With r²SCAN, we obtain for Cu4La3O2Sb4 [I4/mmm, tetragonal] a ρλ figure of merit along the worst transport axis of 421 ×10⁻¹⁶ Ω m². With r²SCAN, we obtain for Hf5MoN6 [C2/m] a ρλ figure of merit along the worst transport axis of 16.1 ×10⁻¹⁶ Ω m². With r²SCAN, we obtain for Al2CaY2 [P4/mbm, tetragonal] a ρλ figure of merit along the worst transport axis of 44.4 ×10⁻¹⁶ Ω m² and a spin polarisation of the current of -10 %. With r²SCAN, we obtain for Hf4N3 [R3m, rhombohedral] a ρλ figure of merit along the worst transport axis of 30.7 ×10⁻¹⁶ Ω m² and a spin polarisation of the current of -28 %.